Formula & Symmetry & Case & Functional & Remark & Result \\
\hline
wurtzite GaN & P63mc & Al on Ga's site next to P on N's site & DFT-HSE06 & - & net spin moment at charge +1 1 μB; net spin moment at charge 0 0 μB \\
BiSc3S6 & P21/m & (100) surface, ending in S over Sc, S and S, from the bulk band edges & DFT-r2SCAN & - & VBM depth below vacuum 5.6 eV \\
Hf3TiS8 & R-3m & sheet, 2 layers & rVV10 & - & VBM depth below vacuum 6.4 eV \\
ScVO3 & R-3 & (11-20) surface, 10.3 Å film & AM05 & doubtful: it includes the strain energy of another functional's geometry & surface formation energy 1.4 J m⁻² \\
ZnSnO2 & C2/m & - & DFT-r2SCAN & - & magnetization M 0.0 μB per atom \\
CoNiCr₄S₈ & No. 119 & point defect Hᵢ×, 28-atom cell & PBEsol+DMFT & - & largest paramagnetic-state d-shell local moment at long times 2.796 μB; maximum instantaneous local moment of a d shell 3.114 μB \\
Mo2CoNi2Si4 & P-3m1 & - & DFT-PBEsol & - & cell volume per atom 14 Å³/atom \\
ZrAgZnSn & No. 47 & point defect Sc_Zr, 1 in 8 & DFT-r2SCAN & - & length of lattice vector a 4.121 angstrom; lattice parameter b 4.219 angstrom; unit-cell parameter c 4.392 angstrom; mean distance between the dopant and its 12 nearest neighbours 2.994 angstrom; lattice volume change on a per-atom basis 0.068 % \\
KZn(HPO₄)(H₂PO₄)·H₂O & No. 2 & (001) face, outermost layer H, subsurface H₂O₂ & DFT-r2SCAN & - & calculated forbidden gap width at the crystal surface 5.13 eV \\
Y₃NS₂ & No. 71 & - & DFT-r2SCAN & - & E_f -2.1 eV per atom \\
MgHg₃SeTe₃ & No. 160 & - & revTPSS & doubtful: it includes the strain energy of another functional's geometry & E_f -0.3 eV per atom \\
Fe₃PtNi₄ & No. 12 & -3% biaxial strain in the (010) plane & TM & - & magnetization M 1.4 μB per atom \\
CaScCo₄ & No. 216 & - & DFT-r2SCAN & - & average volume of calcium atoms by Bader partitioning 11.8 Å^3; average volume of scandium atoms by Bader partitioning 11.5 Å^3; average volume of cobalt atoms by Bader partitioning 16.1 Å^3 \\
CsPbScCl₆ & No. 149 & - & r²SCAN+rVV10 & - & cell volume per atom 35 Å³/atom \\
HfFeGe & No. 62 & - & DFT-r2SCAN & - & calculated energy gap 0.0 eV \\
WO₃ & No. 14 & point defect Liᵢ, in the growth that favours it most & r²SCAN with HSE06 band edges & - & defect formation energy at the valence band maximum (q = +1) -2.69 eV; defect formation energy at the valence band maximum (q = 0) 0.39 eV \\